Computed values

Task: estimate the MACE-MPA-0 (machine-learned potential) result for PtO [P63mc].
Answer: energy relative to the P42/m structure 375.3 meV/atom